DFT results

In4GaP4As in I-4m2; HSE06 hybrid DFT; minimum optical phonon frequency ω$_{min}$ at the Γ point (imaginary modes negative): 51.08 cm-1